HoZn5 (P63/mmc); r2SCAN; bulk resistivity times mean free path along the axis where the product is largest: 29.2 ×10⁻¹⁶ Ω m²